Calculations on ThTi₃O₈ in P2/c with HSE06, of the electrons alone, at long wavelengths yield an optical anisotropy Δn of 0.145 and a refr. index of 2.286.
With HSE06, on the structure from r2SCAN+U, of the electrons alone, at long wavelengths, we obtain for CaLaCrVO₆ in Pc an optical anisotropy Δn of 0.068 and a refr. index of 2.292.
With r2SCAN, of the electrons alone, at long wavelengths, we obtain for LaYTi₂O₅S₂ in I4mm an optical anisotropy Δn of 0.003 and a refr. index of 2.490.